When AgSbAsO6 (C2/c) is calculated with DFT (r2SCAN), the mean Bader effective charge Q_B of Ag is 1.15 e, the mean Bader effective charge Q_B of Sb is 3.05 e, the mean Bader effective charge Q_B of As is 2.85 e and the mean Bader effective charge Q_B of O is -1.18 e.